Calculated properties

| compound | symmetry | theory | remark | result |
|---|---|---|---|---|
| lanthanum silver zinc arsenide LaAgZnAs$_{2}$ | P3m1, #156 | GGA-PBEsol | - | unit-cell volume 110.0 Å³; number of formula units Z 1 |
| niobium chloride NbCl$_{3}$ | Amm2, #38 | r2SCAN+rVV10 | - | unit cell volume 399.4 Å³; number of formula units Z 4 |
| lithium lead oxide Li$_{8}$PbO$_{6}$ | R$\bar{3}$, #148 | r²SCAN | - | unit cell volume (hexagonal axes, Z = 3) 412.6 Å³ |
| Hf4AlPC2 | P-6m2 | TM | - | unit cell volume 124.7 Å³; number of formula units Z 1; volume per atom 15.59 Å³ |
| Ti$_{5}$C$_{2}$N$_{3}$ | R$\bar{3}$m, #166 | vdW-DF-C09 | - | conventional cell volume (hexagonal axes) 288.8 Å³; number of formula units Z 3 |
| zinc-blende ZnSe | F$\bar{4}$3m, #216 | GGA-PBEsol | - | volume of the conventional unit cell (8 atoms) 179.2 Å³ |
| PdSe$_{8}$Cl$_{2}$ | Pbca, #61 | r2SCAN+rVV10 | - | volume of the conventional unit cell (44 atoms) 1184 Å³; volume per atom 26.92 Å³ |
| Rb5Ag3 | P3m1 | PET-OMAD-S (machine-learned potential) | - | conventional cell volume (Z = 1) 438.2 Å³; volume per atom 54.77 Å³ |
| barium strontium zirconium oxide BaSrZr$_{2}$O$_{6}$ | P4/mmm, #123 | PET-MAD-S 1.6 (machine-learned potential) | - | cell volume 145.3 Å³; number of atoms in the cell 10 |
| barium strontium oxide BaSr$_{2}$O$_{3}$ | P$\bar{3}$m1, #164 | PBE0 | - | volume of the conventional unit cell 110.5 Å³; number of atoms in the cell 6; volume per atom 18.41 Å³ |
| scandium indium nitride Sc$_{4}$In$_{3}$N$_{7}$ | R3m, #160 | PET-OMAD-S (machine-learned potential) | - | unit cell volume (hexagonal axes) 493.3 Å³; number of atoms in the cell 42 |
| intermetallic Pr$_{5}$Fe$_{2}$In$_{4}$ | Pbam, #55 | GGA-PBE | - | conventional cell volume 581.5 Å³; number of formula units Z 2; volume per atom 26.43 Å³ |
| YCo2B2 | I4/mmm | r²SCAN | - | unit cell volume 117.5 Å³; number of formula units Z 2; volume per atom 11.75 Å³ |
| InGaZnO4 | R3m | PET-MAD-S 1.6 (machine-learned potential) | - | volume of the unit cell (hexagonal axes, 21 atoms) 244.3 Å³ |
| Ba2AgBi | Fm-3m | r²SCAN | - | unit-cell volume (16 atoms) 597.0 Å³ |
| Pb$_{4}$Cu$_{2}$Se$_{3}$S$_{2}$ | P$\bar{3}$m1, #164 | r²SCAN | - | conventional cell volume (11 atoms) 270.8 Å³; volume per atom 24.62 Å³ |
| NaHfTaV$_{2}$Ge$_{2}$O | P4/nmm, #129 | r²SCAN | - | conventional cell volume 250.6 Å³; number of atoms in the cell 16 |
| iron gallium telluride Fe$_{4}$GaTe | P$\bar{6}$2m, #189 | r²SCAN | - | volume of the unit cell 303.7 Å³; number of formula units Z 3 |
| rubidium sodium bismuth bromide RbNa$_{2}$BiBr$_{6}$ | R3, #146 | r²SCAN | - | unit cell volume (hexagonal axes) 1043 Å³; number of formula units Z 3 |
| TiSiO4 | F-43m | rigid-ion Morse (force field) | - | unit cell volume 480.5 Å³; number of formula units Z 4; volume per atom 20.02 Å³ |
| barium zirconium titanium oxide Ba$_{3}$ZrTi$_{2}$O$_{9}$ | P4mm, #99 | rigid-ion Morse (force field) | doubtful | cell volume (15 atoms) 203.0 Å³ |
| LaPtZnAl2 | I4mm | r²SCAN | - | unit cell volume 198.4 Å³; number of formula units Z 2 |
| ZnAlAsSe | R3m, #160 | GGA-PBEsol | - | cell volume (hexagonal axes) 270.9 Å³; number of atoms in the cell 12; volume per atom 22.58 Å³ |
| intermetallic Ru$_{4}$Co | R$\bar{3}$m, #166 | r²SCAN | doubtful | unit cell volume (hexagonal axes) 197.7 Å³; number of formula units Z 3 |